Calculated properties

* Hf2FeCo3 (R-3m, no. 166): r²SCAN E_hull 71 meV/atom, atomisation energy per atom 5.54 eV/atom, DOS at EF 0.61 per eV per atom, unenhanced Sommerfeld coefficient γ 8.70 mJ/(mol K²), volumetric mass density 11.75 g/cm3, spin-orbit-corrected formation energy per atom -0.282 eV/atom
* amorphous Si49Al34Mg17 oxide: r2SCAN+rVV10 (remark: a learned potential made the glass) S_vib at T = 300 K 1.71 k_B per atom, zero-point vibrational energy 96.2 meV/atom